formula; symmetry; method; result
cubic SnP; -; PBEsol; "cell volume V 167.7 Å³; number of formula units Z 4"
SrPdZn; Pnma; r2SCAN; volume of the unit cell (12 atoms) 266.5 Å³
CaYSe₂; R3̄m, No. 166; PBEsol; cell volume (hexagonal axes, Z = 3) 286.4 Å³
Cs₂Rb₃NaCl₆; C2/m, No. 12; r2SCAN+rVV10; "unit cell volume 839.3 Å³; number of atoms in the cell 24"
Hf5GaSn3; P63/mcm; PBEsol; "unit cell volume 363.3 Å³; number of formula units Z 2; volume per atom 20.18 Å³"
CsRbAuP; Ama2; r2SCAN; "unit cell volume 534.7 Å³; number of atoms in the cell 16; volume per atom 33.42 Å³"
Bi₂Sb₂Se₃TeS₂; Cm, No. 8; PBE+D3(BJ); volume of the unit cell (20 atoms) 547.3 Å³
Pd₄Cu₃Sn; I4/mmm, No. 139; PBEsol; volume of the unit cell (16 atoms) 225.0 Å³
CrB-type ScSi; Cmcm, No. 63; SevenNet-0 (machine-learned potential); "conventional cell volume 145.1 Å³; number of atoms in the cell 8"
Y₂Pt₂Cu; Immm, No. 71; PET-OMat-S (machine-learned potential); cell volume (Z = 2) 203.6 Å³
Ga₂AlAsSeS₂; Cm, No. 8; HSE06; "unit cell volume 325.1 Å³; number of formula units Z 2"
Co₅Te₆; R3̄, No. 148; MACE-MPA-0 (machine-learned potential); cell volume V (hexagonal axes, 33 atoms) 630.9 Å³
InGaAlAs₃; Cm, No. 8; PBEsol; "unit cell volume 293.6 Å³; number of atoms in the cell 12"
Fr₂RuO₂F₄; C2/m, No. 12; r2SCAN; volume of the conventional unit cell (Z = 2) 355.9 Å³
MnCo₂FeN; P4/mmm, No. 123; r2SCAN; "volume of the unit cell (5 atoms) 53.92 Å³; volume per atom 10.78 Å³"
La₂Rh₂In; P4/mbm, No. 127; r2SCAN; "unit cell volume (Z = 2) 234.1 Å³; volume per atom 23.41 Å³"
Pb₄Sn₂STe₅; P3m1, No. 156; TPSSh; "conventional cell volume 388.5 Å³; number of atoms in the cell 12"
3R-TaSe₂; -; r2SCAN+D3(BJ); "unit cell volume (hexagonal axes, Z = 3) 198.9 Å³; volume per atom 22.10 Å³"
Pb₆Bi₂Po₂S₇; R3̄m, No. 166; r2SCAN+rVV10; unit cell volume (hexagonal axes, Z = 3) 1437 Å³
Hf₆MoFe₅; Cmmm, No. 65; r2SCAN; "conventional cell volume (24 atoms) 384.2 Å³; volume per atom 16.01 Å³"
AgInS₂; R3m, No. 160; r2SCAN; "unit-cell volume (hexagonal axes, Z = 3) 298.4 Å³; volume per atom 24.87 Å³"
SrLuGaO₄; Pnma, No. 62; r2SCAN; unit cell volume (28 atoms) 429.5 Å³
Sb6SSe2Te6; Cm; PBE+D3(BJ); unit cell volume (Z = 2) 878.2 Å³
MoSi2-type Ti2Pd; I4/mmm; r2SCAN; "unit cell volume (Z = 2) 95.56 Å³; volume per atom 15.93 Å³"